crystal	space group	system	functional	strain normal to the (0001) plane [%]
rhombohedral silver oxide Ag2O	R-3m, No. 166	+3.6% (0001) biaxial strain	r2SCAN meta-GGA	-4.118
rhombohedral Mg2SeTe	R3m, No. 160	-2.4% (0001) biaxial strain	r2SCAN meta-GGA	1.818